Simulation summary

We ran r2SCAN meta-GGA on CaO2 (calcium oxide) [Immm, No. 71] and found that its electronic permittivity by r2SCAN is 3.06.
When LiMgCl3 (lithium magnesium chloride) [R-3, No. 148] is calculated with r2SCAN meta-GGA, the electronic permittivity by r2SCAN is 2.81.
When MgGa2Ge2O8 [Cmce, No. 64] is calculated with r2SCAN meta-GGA, the electronic permittivity by r2SCAN is 3.58.
When NaI3Br3 [P1, No. 1] is calculated with r2SCAN meta-GGA, the electronic permittivity by r2SCAN is 4.84.
When Ba2SiS4 [Pnma, No. 62] is calculated with r2SCAN meta-GGA, the electronic permittivity by r2SCAN is 4.68.
We ran r2SCAN meta-GGA on LaRhS3 (lanthanum rhodium sulfide) [Cmcm, No. 63] and found that its electronic permittivity by r2SCAN is 14.77.
We ran r2SCAN meta-GGA on Na3AgCl4 [Pm-3m] and found that its electronic permittivity by r2SCAN is 2.93.
When Li2SrCaH6 [P4/mmm] is calculated with r2SCAN meta-GGA, the electronic permittivity by r2SCAN is 4.47.
We ran r2SCAN meta-GGA on MgGeO3 [C2/m, No. 12] and found that its electronic permittivity by r2SCAN is 3.18.
When CsBOS [R3m] is calculated with r2SCAN meta-GGA, the electronic permittivity by r2SCAN is 2.86.
We ran r2SCAN meta-GGA on Na3Sb2Br9 [C2, No. 5] and found that its electronic permittivity by r2SCAN is 4.61.
When Cs2BaCaCl6 [Fm-3m] is calculated with r2SCAN meta-GGA, the electronic permittivity by r2SCAN is 2.52.
When Sb2(AsO4)(PO4) [P-1, No. 2] is calculated with r2SCAN meta-GGA, the electronic permittivity by r2SCAN is 3.56.
We ran r2SCAN meta-GGA on AlOBr [Pmmn, No. 59] and found that its electronic permittivity by r2SCAN is 3.35.
When Sr2GaHf2N5 (strontium gallium hafnium nitride) [P3m1, No. 156] is calculated with r2SCAN meta-GGA, the electronic permittivity by r2SCAN is 7.73.
We ran r2SCAN meta-GGA on Ba2As2O7 [Pnma, No. 62] and found that its electronic permittivity by r2SCAN is 2.82.